Calculated properties

1. BeC2H6 in Ibam: BSE on r2SCAN Be K-edge linear dichroism 17.400 Mb, BSE depth of the lowest-energy Be K-edge XAS peak below the CBM 1.7 eV